We ran r2SCAN on HgZrF6 [I4122] and found that its volume of the conventional unit cell (Z = 4) is 401.0 Å³.
When HoIr [Pm-3m] is calculated with r2SCAN, the volume of the conventional unit cell is 38.84 Å³, the number of atoms in the cell is 2 and the volume per atom is 19.42 Å³.